Simulation summary

formula	space group	functional	result
alpha-Li2IrO3	C2/m	r2SCAN0	cell volume V (Z = 4) 215.3 Å³; volume per atom 8.970 Å³
monoclinic H3 O7 P1 U1	P2_1	r2SCAN+rVV10	conventional cell volume (24 atoms) 304.1 Å³
delafossite CuInO2	R-3m	PW91	unit cell volume (hexagonal axes) 173.1 Å³; number of formula units Z 3; volume per atom 14.43 Å³
Ir7Ni2	P-31m	r2SCAN	unit cell volume (Z = 1) 121.7 Å³